Simulation summary

compound  space group  system  method  remark  result
orthorhombic K2Se3  Cmc21  -  r²SCAN+rVV10 and r²SCAN  -  Raman shift of the strongest line 241 1/cm; integrated intensity of the strongest Raman line as a percentage of the total 38; absolute Raman efficiency of the dominant peak 31000 ×10⁻⁹ per cm per sr; total Raman scattering efficiency 82000 ×10⁻⁹ per cm per sr; average electronic contribution to the dielectric constant 5.76
Sc2Te3  C2/c  -  DFT-PBEsol  -  wavenumber of the lowest-lying optical phonon at the Brillouin zone centre (negative if imaginary) 42.66 1/cm
orthorhombic SiS2  Pna21  under biaxial strain of -0.75% in the (001) plane  DFT-PBEsol  -  wavenumber of the lowest-lying optical phonon at the Brillouin zone centre (negative if imaginary) 88.62 1/cm
orthorhombic CuLuO3  Pbcm  -  r²SCAN+U  -  atomic volume 11.6 Å^3/atom
trigonal AlYTeO6  P-31c  temperature: 300 K  DFT (r2SCAN)  -  lattice thermal conductivity κ_L 12 W m-1 K-1; lattice thermal conductivity κ_pure of isotopically pure material 12 W m-1 K-1; lattice thermal conductivity κ_L for 100 nm grains 7.3 W m-1 K-1; lattice thermal diffusivity α_L 4.7 mm²/s; volumetric heat capacity at constant volume 2.47 MJ/(m³ K); anharmonic phonon linewidth as a percentage of phonon frequency (weighted by heat capacity) 0.90
Tb(0001) [P63/mmc] deposited on ZrO2(111) [Fm-3m]  -  -  r²SCAN+rVV10  this method failed a lab check: work of separation  interface separation energy 2.07 J m⁻²
tetragonal CuPd7P2(100) surface  I4/mmm  d_slab = 3.9 Å  hybrid DFT (HSE06)  doubtful: it includes the strain energy of another functional's geometry  E_surf 1.14 J m⁻²
orthorhombic NbInO4  Pnc2  -  DFT (r2SCAN)  -  elastic tensor component C11 283 GPa; elastic tensor component C12 150 GPa; elastic tensor component C13 96.3 GPa; elastic tensor component C22 260 GPa; elastic tensor component C23 136 GPa; elastic tensor component C33 214 GPa
Cs2Ni2PdS4  Fmmm  -  r²SCAN+rVV10  -  energy above the hull (EAH) 4 meV per atom; cohesive energy of the solid 4.03 eV atom⁻¹; density 4.71 g cm⁻³
tetragonal VNa2KSe4  I-42m  -  r²SCAN+D3(BJ)  -  hole effective mass m_h* harmonically averaged over directions 0.985 m0
ZrGe2(010) [Cmcm] deposited on Pd(110) [Fm-3m], fit 2  -  -  r²SCAN+rVV10  -  interface separation energy 4.47 J m⁻²; shortest interfacial contact distance 2.43 Å; work function difference (ZrGe2 minus Pd) -1.20 eV
ZB InP  -  Se(P)–Vac(In) pair  DFT (r2SCAN)  Se_P–v_In(+1) can rearrange into a lower defect; Se_P–v_In can rearrange into a lower defect; v_In(0) can rearrange into a lower defect; the host may rearrange around v_In(0); v_In can rearrange into a lower defect  complex binding energy for Se(P)^+ + Vac(In)^0 → (Se(P)-Vac(In))^+ (energy cost of separating the pair) 0.49 eV
MgIn2SnN4  Pmm2  -  TM  -  density of states N(E) averaged over approximately E_F ± 0.2 eV 0.037 states/eV per atom
monoclinic PtAgTe4  C2/m  -  r²SCAN+rVV10  -  ratio of absorption cross-section to particle volume for a small sphere suspended in water at wavelengths of 400 to 700 nm 18 μm²/μm³; ratio of absorption cross-section to particle volume for a small sphere suspended in water at wavelengths of 700 to 1350 nm 3.1 μm²/μm³
triclinic Sr2BaGe3O9  P-1  -  DFT (r2SCAN)  -  gravimetric heat capacity at constant volume (298 K) 0.428 J/g·K
rhombohedral Ru13Cr3Si16  R3  -  DFT (r2SCAN)  -  G 117 GPa; E-modulus 296 GPa
orthorhombic MnYbSi  Pnma  -  DFT (r2SCAN)  -  ε_2 at 0.5 eV excluding the intraband (Drude) term 48; ε_2 at 0.75 eV excluding the intraband (Drude) term 25; ε_2 at 1 eV excluding the intraband (Drude) term 19; ε_2 at 1.25 eV excluding the intraband (Drude) term 16; ε_2 at 1.5 eV excluding the intraband (Drude) term 18; ε_2 at 2 eV excluding the intraband (Drude) term 20
rhombohedral NiRh3Mg4  R-3m  -  PBEsol+DMFT  -  maximum PM-phase persistent d-shell moment 0.139 Bohr magnetons; maximum short-time (τ = 0) d-shell moment 0.971 Bohr magnetons
tetragonal Au4MgSc5  P4/mmm  -  DFT (r2SCAN)  -  ratio of absorption cross-section to particle volume for a small sphere suspended in water at wavelengths of 400 to 700 nm 27 μm²/μm³; ratio of absorption cross-section to particle volume for a small sphere suspended in water at wavelengths of 700 to 1350 nm 8.8 μm²/μm³
OsTe2  Pnnm  holes  r²SCAN with spin–orbit coupling  The undoped crystal's own electrons and holes change the coefficient by 10 μV/K or more up to 10¹⁹ per cm³ at 900 K, and the second set's often at heavier doping and lower temperature too. Those values hang on the gap, and on giving electrons and holes the same relaxation time. r2SCAN usually makes a gap too narrow. HSE06 gives these bands a gap of 1.07 eV  peak τ-scaled power factor σS²/τ at 300 K 14 ×10¹⁰ W/(m K² s); peak τ-scaled power factor σS²/τ at 600 K 39 ×10¹⁰ W/(m K² s); peak τ-scaled power factor σS²/τ at 900 K 63 ×10¹⁰ W/(m K² s)
monoclinic Sn3TeSeS  P21/m  p-type conduction  r²SCAN with spin–orbit coupling  The undoped crystal's own electrons and holes change the coefficient by 10 μV/K or more up to 10¹⁹ per cm³ at 600 K and up to 10¹⁹ at 900 K, and the second set's often at heavier doping and lower temperature too. Those values, of which some even have their sign reversed, hang on the gap, and on giving electrons and holes the same relaxation time. r2SCAN usually makes a gap too narrow. HSE06 gives these bands a gap of 0.54 eV  900 K Seebeck coefficient when doped to 1e+18 carriers per cubic centimeter -105 μV K⁻¹; 900 K Seebeck coefficient when doped to 1e+19 carriers per cubic centimeter 106 μV K⁻¹; 900 K Seebeck coefficient when doped to 1e+20 carriers per cubic centimeter 236 μV K⁻¹; 900 K Seebeck coefficient when doped to 1e+21 carriers per cubic centimeter 92 μV K⁻¹
monoclinic C5H5N3O4  P21/c  -  r²SCAN+rVV10  -  energy above the hull (EAH) 341 meV per atom; cohesive energy of the solid 4.83 eV atom⁻¹; density 1.85 g cm⁻³
monoclinic ScAgBaSe3  P21/m  -  r²SCAN+rVV10  -  G 25.3 GPa; E-modulus 64.9 GPa; ν 0.28; density 5.71 g cm⁻³; bulk modulus of elasticity 48.0 GPa; A_U 1.4
Y4MgV3O12  P-1  -  r²SCAN+U  -  yttrium phonon band centre 178 1/cm; magnesium phonon band centre 353 1/cm; vanadium phonon band centre 315 1/cm; oxygen phonon band centre 427 1/cm